Simulation summary

Formula; Space group; Theory; Result
MnTe; Cmc21; vdW-DF-C09; "unit cell volume 236.0 Å³; number of atoms in the cell 8"
triclinic CdZn3In4Ge4N12; P1; r2SCAN; "unit cell volume 311.5 Å³; number of formula units Z 1; volume per atom 12.98 Å³"